Computed values

1. Ni(111) on BaF2(111) (fluorite structure): r²SCAN+rVV10 (remark: this method failed a lab check: a work of adhesion's change between two substrates) work of separation W_sep 0.58 J/m^2, adhesion work (no more than twice the surface energy of the metal) 0.58 J/m^2, equilibrium wetting angle θeq 140 °
2. film of tetragonal V8N(100) on α-W(100): r²SCAN+rVV10 work of separation W_sep 6.30 J/m^2, shortest interatomic distance across the interface 2.49 Å
3. film of tetragonal XeIF7(112) on cubic CdS(110): r²SCAN+rVV10 work of separation W_sep 0.26 J/m^2, shortest interatomic distance across the interface 2.53 Å, interface dipole Δ -0.19 eV
4. film of fcc Pt(110) on tetragonal MnIr(110), lattice match 3: r²SCAN+rVV10 work of separation W_sep 4.57 J/m^2, shortest interatomic distance across the interface 2.31 Å, contact potential difference Φ(Pt) − Φ(MnIr) 0.523 eV
5. film of trigonal Ta2C(01-11) on hexagonal Hf5Si3(10-10): r²SCAN+rVV10 work of separation W_sep 3.81 J/m^2, shortest interatomic distance across the interface 2.45 Å, contact potential difference Φ(Ta2C) − Φ(Hf5Si3) 0.719 eV
6. Fm-3m LaTe(100) on P63/mmc Nd(0001): r²SCAN+rVV10 work of separation W_sep 1.36 J/m^2, shortest interatomic distance across the interface 3.33 Å, contact potential difference Φ(LaTe) − Φ(Nd) -0.61 eV
7. film of tetragonal Ta2Ni(101) on hexagonal AlN(10-10): r²SCAN+rVV10 (remark: this method failed a lab check: work of separation) work of separation W_sep 2.88 J/m^2
8. film of L10 MnPt(001) on L12 ThRh3(100): r²SCAN+rVV10 work of separation W_sep 5.37 J/m^2, shortest interatomic distance across the interface 2.61 Å, contact potential difference Φ(MnPt) − Φ(ThRh3) -0.48 eV